DFT results

Calculations on Tl₂SiF₆ (thallium fluorosilicate) (Fm3̄m, #225) with PBEsol yield a unit cell volume of 592.5 Å³ and a number of atoms in the cell of 36.

Calculations on YAgOSe (I41md) with PBEsol yield a unit cell volume of 298.1 Å³, a number of formula units Z of 4 and a volume per atom of 18.63 Å³.

With r2SCAN, we obtain for ZrNb₅C₅ (Cm, #8) a unit cell volume of 275.7 Å³, a number of atoms in the cell of 22 and a volume per atom of 12.53 Å³.

With r2SCAN, we obtain for Gd₃RuO₆ (P2₁/c, #14) a unit cell volume (20 atoms) of 263.4 Å³.

With PET-OMAD-S (machine-learned potential), we obtain for AlB2-type lutetium diboride a unit cell volume of 32.78 Å³, a number of atoms in the cell of 3 and a volume per atom of 10.93 Å³.

With r2SCAN, we obtain for NaNbO₂(OH)₂ (Pc, #7) a unit cell volume (16 atoms) of 165.1 Å³.

With r2SCAN, we obtain for TiMoN₂ (P6̄m2, #187) a unit cell volume (Z = 1) of 38.84 Å³.

With SOGGA, we obtain for Hf3Ta3In2 (I4mm) a unit cell volume (Z = 2) of 313.5 Å³.

With PET-OMat-S (machine-learned potential), we obtain for Al₃N₂P (P3m1, #156) a unit cell volume of 80.61 Å³, a number of formula units Z of 1 and a volume per atom of 13.44 Å³.

With r2SCAN, we obtain for CuScTiS4 (Imma) a unit cell volume (28 atoms) of 528.6 Å³.

Calculations on Ti₄C₃N (Pm3̄m, #221) with r2SCAN yield a unit cell volume of 79.83 Å³, a number of formula units Z of 1 and a volume per atom of 9.979 Å³.

With SevenNet-0 (machine-learned potential), we obtain for Mg₂ZrTiO₆ (C2/m, #12) a unit cell volume (20 atoms) of 226.2 Å³.